Computed values

formula  symmetry  case  functional  remark  result
Ca2MgSbN  P4/mmm  holes  HSE06 + spin-orbit coupling  -  absolute Seebeck coefficient S(T = 300 K) at doping level N = 1e+18 cm⁻³ 95 μV/K; absolute Seebeck coefficient S(T = 300 K) at doping level N = 1e+19 cm⁻³ 157 μV/K; absolute Seebeck coefficient S(T = 300 K) at doping level N = 1e+20 cm⁻³ 46 μV/K
Ba2Ru4Ge3As  #38  -  r2SCAN  -  4p orbital population per Ge atom (occupied states) 2.9; DOS-weighted average of E − EF over occupied Ge 4p states -2.99 eV; 4s orbital population per As atom (occupied states) 1.6; DOS-weighted average of E − EF over occupied As 4s states -11.57 eV; 4p orbital population per As atom (occupied states) 3.6; DOS-weighted average of E − EF over occupied As 4p states -3.93 eV
Tl3BeF5  #140  -  r²SCAN shifted to the HSE06 gap  -  zero-frequency electronic refractive index 1.87; optical dielectric constant 3.49; n(589 nm) 1.92; birefringence in the long-wavelength limit 0.016; Δn at 589 nm 0.019; Abbe number (νd) 26
3C-SiC  #216  B dopant on a C site complexed with a Si vacancy  r2SCAN  B_C–v_Si(-1) can rearrange into a lower defect; v_Si can rearrange into a lower defect  binding energy Eb for B(C)′ + V(Si)^{×} -> (B(C)–V(Si))′ (positive means attraction) 1.33 eV